Calculations on triclinic Cl₈GeH₈S₈Zn₇ (P1) with r2SCAN yield a unit cell volume of 662.4 Å³ and a number of formula units Z of 1.